formula & symmetry & functional & result \\
\hline
Ba2MgNb4O9 & P4/mmm & DFT (r2SCAN) & unit cell volume (16 atoms) 219.4 Å³ \\
Hf$_{4}$La$_{3}$N$_{8}$ & R$\bar{3}$m & DFT (r2SCAN) & unit cell volume (hexagonal axes) 665.5 Å³; number of atoms in the cell 45 \\
Fr2NaDyI6 & Fm-3m & r2SCAN+rVV10 & volume of the unit cell (Z = 4) 1782 Å³ \\
Hg$_{3}$SeTe$_{2}$ & I$\bar{4}$m2 & PET-OMat-S (machine-learned potential) & cell volume (Z = 2) 417.9 Å³; volume per atom 34.82 Å³ \\
RuNiZr$_{2}$ & P4/mmm & DFT (r2SCAN) & unit cell volume 67.52 Å³; number of atoms in the cell 4 \\
Sn$_{5}$MgN$_{4}$ & R$\bar{3}$m & r2SCAN+rVV10 & unit-cell volume (hexagonal axes, Z = 3) 525.0 Å³ \\
PtGe2O6 & P21/c & DFT (r2SCAN) & cell volume V 177.1 Å³; number of formula units Z 2 \\
In$_{7}$ZnPd$_{6}$Rh$_{2}$ & Fd$\bar{3}$m & r2SCAN+rVV10 & volume of the unit cell 2121 Å³; number of formula units Z 8 \\
AuCd2GaS4 & I-42m & PET-MAD-S 1.6+D3(BJ) (machine-learned potential) & cell volume V 365.6 Å³; number of atoms in the cell 16; volume per atom 22.85 Å³ \\
La$_{3}$CaN & Pm$\bar{3}$m & DFT (r2SCAN) & cell volume V (5 atoms) 148.8 Å³ \\
BeMnO3 & R-3c & DFT (r2SCAN) & conventional cell volume (hexagonal axes) 246.6 Å³; number of atoms in the cell 30 \\
AlHfZn & I4mm & DFT (LDA) & unit-cell volume 97.08 Å³; number of atoms in the cell 6 \\
Rh$_{4}$PtIr$_{3}$ & R$\bar{3}$m & r2SCAN+SOC & cell volume (hexagonal axes, 24 atoms) 338.5 Å³ \\
titanium monosilicide & Cmmm & PET-OMat-S (machine-learned potential) & conventional cell volume 58.46 Å³; number of atoms in the cell 4 \\
BiF3 & Cmcm & DFT-PBEsol & cell volume (16 atoms) 216.3 Å³ \\
GaInAsSb & R3m & DFT (r2SCAN) & unit cell volume (hexagonal axes) 347.1 Å³; number of formula units Z 3 \\
NiTlFrF$_{6}$ & Imma & r2SCAN+U & conventional cell volume (36 atoms) 640.8 Å³ \\
C$_{5}$P$_{4}$ & R3c & rVV10 & volume of the conventional unit cell (hexagonal axes, 54 atoms) 1139 Å³ \\
Sn$_{2}$AlAu & P$\bar{3}$m1 & DFT-PBEsol & unit-cell volume 90.93 Å³; number of formula units Z 1 \\
rhombohedral tungsten(IV) sulfide & - & rev-vdW-DF2 & unit-cell volume (hexagonal axes, 9 atoms) 161.6 Å³ \\
Sn$_{3}$ZrSe$_{6}$Te$_{2}$ & P3m1 & rev-vdW-DF2 & volume of the unit cell 330.1 Å³; number of atoms in the cell 12; volume per atom 27.51 Å³ \\
Cs3Au2Br & Immm & PET-OMat-S (machine-learned potential) & unit cell volume 614.4 Å³; number of formula units Z 2 \\
Rh$_{4}$La$_{3}$CaO$_{14}$ & Pmma & DFT (r2SCAN) & unit-cell volume (Z = 2) 559.2 Å³ \\
NbPI & P-6m2 & PBE+D3(BJ) & cell volume V (6 atoms) 130.6 Å³ \\
CsMnCl4 & P4/mbm & r2SCAN+U+rVV10 & unit cell volume (12 atoms) 360.2 Å³ \\
Al$_{2}$Cu$_{2}$SrO$_{6}$ & I4/mcm & DFT-PBE & unit cell volume 638.7 Å³; number of atoms in the cell 44 \\
SnHf$_{3}$ & Fm$\bar{3}$m & DFT-PBEsol & cell volume V (Z = 4) 332.3 Å³ \\
strontianite (strontium carbonate) & - & DFT (r2SCAN) & cell volume V (20 atoms) 258.2 Å³ \\
Sr$_{6}$SiGeO$_{2}$ & Imm2 & PET-OMAD-S (machine-learned potential) & conventional cell volume 498.1 Å³; number of atoms in the cell 20 \\
rock-salt ScSb & Fm-3m & DFT-PBE & unit cell volume 204.4 Å³; number of formula units Z 4; volume per atom 25.55 Å³ \\
Ga$_{2}$S$_{2}$Te & R3m & rev-vdW-DF2 & unit cell volume (hexagonal axes) 322.4 Å³; number of atoms in the cell 15 \\
LuGdO$_{2}$Te & Cmce & DFT (r2SCAN) & unit cell volume 758.8 Å³; number of atoms in the cell 40 \\